According to DFT-r2SCAN, strontium at the hafnium position in HZO (HfZrO4) (space group Pc) (chemically ordered alloy) has an ε(0/2−) − Ev of 0.36 eV. At the r²SCAN+rVV10 level, NpP2S6 (space group P4_2/m) shows a maximum spin moment within an atomic sphere of 2.96 μB. At the r²SCAN+rVV10 level, Ga2B2N3Sb (space group P3m1) (on the lattice of Ga2B2N3As) shows a N(E) within ~0.2 eV of EF of 0.163 states/eV per atom. According to r²SCAN+rVV10, tribasic lead sulfate (H2O8Pb4S) has an elastic constant C24 of 6.2 GPa, an elastic constant C25 of -0.6 GPa, an elastic constant C26 of 0.1 GPa, an elastic constant C34 of 0.7 GPa, an elastic constant C35 of -2.8 GPa and an elastic constant C36 of -4.1 GPa. At the SCAN level, C4Pb7Si (space group P3m1) shows a N(E) within ~0.4 eV of EF of 0.299 states/eV per atom. According to DFT-r2SCAN, intermetallic Mg3Ga8 (space group Immm) has an average QTAIM charge of Mg of 1.52 e and an average QTAIM charge of Ga of -0.57 e. At the DFT-r2SCAN level, FeGaAl (space group I4mm) shows a net magnetization of 0.00 μB per atom. According to DFT-PBEsol, Hf2N2Te (space group Immm) has a bulk modulus of 125 GPa.